{"compound": "orthorhombic Ag2SiSe3", "space_group": "Cmc2_1", "method": "PBEsol", "volume of the unit cell (24 atoms) [Å³]": 573.9}